First-principles data

Ta₅Ge (space group Cmmm); r2SCAN; main component Vzz of the EFG tensor at Ge: 1.58 ×10²¹ V/m²; Ge quadrupolar asymmetry parameter ηQ: 0.98; magnitude of e²qQ/h at the Ge site: 7.47 MHz; Ge NQR frequency ν_NQR (highest line): 1.14 MHz
InPTe₄ (space group P4̄2c); r2SCAN+rVV10 (remark: has imaginary modes; without LO-TO splitting); maximum zone-center phonon frequency (no LO-TO splitting): 344 cm⁻¹
CaNi₂Al₁₀ (space group Cmcm); r2SCAN; absorption cross section per unit volume of a small sphere in water from 400 to 700 nm: 9.7 μm²/μm³; absorption cross section per unit volume of a small sphere in water from 700 to 1350 nm: 2.8 μm²/μm³
SrAg₂GaGe (space group I4mm); r2SCAN; main component Vzz of the EFG tensor at Sr: 1.59 ×10²¹ V/m²; Sr quadrupolar asymmetry parameter ηQ: 0.00; magnitude of e²qQ/h at the Sr site: 11.8 MHz; Sr NQR frequency ν_NQR (highest line): 1.96 MHz; main component Vzz of the EFG tensor at Ag: -3.80 ×10²¹ V/m²; Ag quadrupolar asymmetry parameter ηQ: 0.07
Dy₂ZrS₅ (space group Pnma); r2SCAN shifted to the HSE06 gap (remark: 4f levels left out); theoretical blueshift of the absorption onset from the bandgap: 0.49 eV; direct absorption onset at α = 10 μm⁻¹: 3.02 eV; 589 nm absorption coefficient due to k-conserving transitions: 0.098 per μm; maximum theoretical PV efficiency for a 0.5-micrometer-thick absorber (direct absorption only): 11.1 %
KCuRe2O8 (space group P-3); r2SCAN; energy above hull (E_hull): 37 meV per atom; energy of cohesion: 5.25 eV per atom; density: 5.15 g/cc; ΔEf with SOC: -1.696 eV per atom
Rb2OsBr5Cl (space group I4mm); r2SCAN+rVV10; valence-band separation Ev1 − Ev2 within the VBM spin channel: 0.43 eV
RbBrF₂ (space group R3̄m); PET-MAD-S 1.6 (machine-learned potential); softest optical mode frequency at q = 0 (negative if unstable): 71.59 cm⁻¹
Si, Ge–N complex (Ge_Si–Nᵢ); r2SCAN; ε(+/0) − Ev: 0.25 eV; acceptor ionization energy (0/−): 0.64 eV
V₂WRh (space group P4/mmm); r2SCAN (remark: doubtful); intrinsic resistivity at 300 K: 83.5 μΩ·cm
K₂NbI₂Br₄ (space group C2/m); r2SCAN+rVV10; occupied Br 4p band center relative to the valence band maximum: -3.08 eV
IrGeAs (space group P2₁/c); r2SCAN; modulus of elasticity in shear: 112 GPa; elastic modulus (E): 275 GPa; ν: 0.23; density: 11 g/cc; bulk modulus: 165 GPa; universal elastic anisotropy (AU): 0.57